DFT results

According to r²SCAN, GaIrTi (P6₃/mmc, #194) has a unit cell volume of 88.33 Å³ and a number of atoms in the cell of 6.
According to r²SCAN, NaAl(CO3)F2 (Imma) has a unit cell volume of 397.4 Å³ and a number of formula units Z of 4.
According to DFT-LDA, SbBN₂ (P3̄m1, #164) has a unit cell volume of 109.8 Å³ and a number of atoms in the cell of 8.
According to r²SCAN, In₂Na₂Se₃Te (C2, #5) has a unit cell volume (16 atoms) of 514.0 Å³.
According to r²SCAN+rVV10, Ca2BiSb2 (P4/mbm) has a unit cell volume of 301.4 Å³ and a number of formula units Z of 2.
At the PET-OMAD-S (machine-learned potential) level, Cd₂STe (Pmn2₁, #31) shows a unit cell volume of 232.4 Å³, a number of atoms in the cell of 8 and a volume per atom of 29.05 Å³.
According to HSE, Tl₂SrBa₂AsP₃ (Cm, #8) has a unit cell volume (Z = 2) of 525.2 Å³.
At the vdW-DF3-opt1 level, Sr2InO3F (P4/nmm) shows a unit cell volume of 217.9 Å³ and a number of formula units Z of 2.
At the PET-MAD-S 1.6 (machine-learned potential) level, Pb3CdS4 (P4/mmm) shows a unit cell volume of 202.4 Å³ and a number of atoms in the cell of 8.
At the MACE-MPA-0 (machine-learned potential) level, AgAlTi₂ (P4/mmm, #123) shows a unit cell volume (Z = 1) of 66.11 Å³ and a volume per atom of 16.53 Å³.
At the HSE level, SrHgNb2O7 (Imma) shows a unit cell volume (Z = 4) of 582.6 Å³.
At the r²SCAN level, Mg₄SrRb (F4̄3m, #216) shows a unit cell volume of 808.2 Å³ and a number of formula units Z of 4.
According to PET-OMat-S (machine-learned potential), AlFeCuTi (F4̄3m, #216) has a unit cell volume (Z = 4) of 209.3 Å³ and a volume per atom of 13.08 Å³.
According to PET-OMat-S (machine-learned potential), Ag₆Ca₆As₅P (P6̄, #174) has a unit cell volume of 388.5 Å³ and a number of atoms in the cell of 18.
At the r²SCAN level, Co₂Mn₂LiSb₂ (P4̄m2, #115) shows a unit cell volume (7 atoms) of 104.8 Å³.
At the GGA-PBEsol level, NbNaS₂ (P6₃/mmc, #194) shows a unit cell volume (8 atoms) of 139.7 Å³ and a volume per atom of 17.47 Å³.
At the r²SCAN+rVV10 level, Ba₃GeTeF₅ (P3̄m1, #164) shows a unit cell volume (Z = 2) of 465.0 Å³.
At the r²SCAN level, Ru₃Ti (Pm3̄m, #221) shows a unit cell volume of 55.96 Å³ and a number of formula units Z of 1.
According to r²SCAN0, CsAgS (P4/nmm) has a unit cell volume of 167.6 Å³ and a number of atoms in the cell of 6.
At the GGA-PBE level, Ge₃Hf₃N₈ (Pm, #6) shows a unit cell volume of 206.4 Å³ and a number of atoms in the cell of 14.
According to GGA-PBE, LaRbS₂ (R3̄m, #166) has a unit cell volume (hexagonal axes, 12 atoms) of 373.7 Å³.
According to r²SCANh, Ti₁₅ZrSr₈Ba₈O₄₈ (Imm2, #44) has a unit cell volume of 1997 Å³, a number of atoms in the cell of 160 and a volume per atom of 12.48 Å³.
According to SevenNet-l3i5 (machine-learned potential), AlInSc₃N₅ (I4mm, #107) has a unit cell volume (20 atoms) of 226.6 Å³ and a volume per atom of 11.33 Å³.
At the r²SCAN+rVV10 level, ScCsO₂ (Pbca, #61) shows a unit cell volume (64 atoms) of 1292 Å³.